Calculated properties

compound & symmetry & case & method & result \\
\hline
TiPd8Ge2 & C2/m & - & DFT (r2SCAN) & absorption of a small sphere in water (400 to 700 nm) 13 μm²/μm³; absorption of a small sphere in water (700 to 1350 nm) 3.9 μm²/μm³ \\
tetragonal BaTiO3(210) covered by rhombohedral RbDyS2(10-14) & - & - & r²SCAN+rVV10 & work of separation 1.43 J/m²; shortest distance across 2.26 Å; interface dipole -0.174 eV \\
CuC6H8O4·2H2O & P-1 & - & hybrid DFT (HSE06) & calculated least direct gap 4.63 eV \\
Cu4TiSe4 & I-42m & conduction electrons & HSE06 + spin-orbit coupling & Seebeck coefficient at 900 K (doping 1e+18 per cm³) -763 μV/K; Seebeck coefficient at 900 K (doping 1e+19 per cm³) -565 μV/K; Seebeck coefficient at 900 K (doping 1e+20 per cm³) -368 μV/K; Seebeck coefficient at 900 K (doping 1e+21 per cm³) -187 μV/K \\
Ti6C3N2 & C2/m & ε_biax = -2% in the (010) plane & DFT (r2SCAN) & lattice constant a 5.177 Å; lattice constant b 9.216 Å; lattice constant c 5.140 Å; density 5.050 g/cm³; mean distance to the nearest neighbour 2.048 Å; shortest distance from C to its first shell of neighbours 2.011 Å \\
YIr2–3C-SiC(110) interface & - & - & DFT (r2SCAN) & interface energy 1.86 J/m² \\
TiCr5Ga2 & P-4m2 & - & hybrid DFT (HSE06) & calculated band gap 0.00 eV \\
C13H10CuN2O6 & P-1 & - & r²SCAN+rVV10 & field gradient Vzz (Cu) -7.92 ×10²¹ V/m²; field gradient's asymmetry (Cu) 0.05; quadrupole coupling size (Cu) 42.1 MHz; highest NQR line (Cu) 21.1 MHz \\
V7W & I4/mmm & - & DFT (PBEsol) & lowest optical phonon at the zone centre (negative if imaginary) 136.1 cm⁻¹ \\
SrAlF6 & Fm-3m & - & DFT (r2SCAN) & interband ε2 (0.5 eV) 4.8; interband ε2 (0.75 eV) 4.0; interband ε2 (1 eV) 0.09; interband ε2 (1.25 eV) 0.00; interband ε2 (1.5 eV) 0.02; interband ε2 (2 eV) 0.01 \\
BaY4Si5O17(010) surface & P21/m & terminated by a half-occupied layer of O over O and Y & DFT (r2SCAN) & outer atoms move out from slab middle (O) -1.03 Å \\
Nb5VW4 & P4/mmm & (101) surface, 12.5 Å film & HISS & density of states within about 0.2 eV of the Fermi level 0.642 states/eV per atom \\